Computed values

Fe3Al2Si3 (space group P-1)
functional: r2SCAN shifted to the HSE06 gap
refractive index for 589 nm light polarised at an angle of 30° to the b-axis: 4.19
index of refraction at 589 nm for light polarized 39° from the c-axis: 4.81
real part of the refractive index at 589 nm with the electric field 38° off the a axis: 5.65

BIBO (BiBO)
functional: r2SCAN shifted to the HSE06 gap+SOC
refractive index at 589 nm for light polarized along b: 1.80
index of refraction at 589 nm for light polarized 52° from the c-axis: 1.82
real part of the refractive index at 589 nm with the electric field 37° off the a axis: 1.94
experimental value: refractive index = 1.9518 (at 589 nm, greatest principal value)

Au1 Cl8 Ga2 (space group C2/m)
functional: r2SCAN+rVV10 shifted to the HSE06 gap
index of refraction at 589 nm for light polarized 33° from the c-axis: 1.78
refractive index at 589 nm for light polarized along b: 1.84
real part of the refractive index at 589 nm with the electric field 34° off the a axis: 2.02

K2NiF4-type Ba2ZrS4
functional: r2SCAN+rVV10 shifted to the HSE06 gap
index of refraction at 589 nm for light polarized perpendicular to the c-axis: 2.80
c-axis refractive index at 589 nm: 2.77